SrV$_2$O$_6$ (strontium metavanadate) (space group P$\bar{3}$1m, No. 162), valence-band holes / r2SCAN with spin–orbit coupling / Seebeck coefficient at 900 K (doping 1e+18 per cm³) 860 μV/K / Seebeck coefficient at 900 K (doping 1e+19 per cm³) 662 μV/K / Seebeck coefficient at 900 K (doping 1e+20 per cm³) 464 μV/K / Seebeck coefficient at 900 K (doping 1e+21 per cm³) 270 μV/K
SnS2 (space group R-3m), holes / r2SCAN with spin–orbit coupling / highest power factor over relaxation time (300 K) 78 ×10¹⁰ W/(m K² s) / highest power factor over relaxation time (600 K) 120 ×10¹⁰ W/(m K² s) / highest power factor over relaxation time (900 K) 130 ×10¹⁰ W/(m K² s)